DFT results

rhombohedral SrMgInZn [R3m, No. 160] by WC => unit cell volume (hexagonal axes) 319.7 Å³, number of atoms in the cell 12
trigonal BiCu2BS4 [P3121, No. 152] by r2SCAN => unit cell volume (Z = 3) 426.2 Å³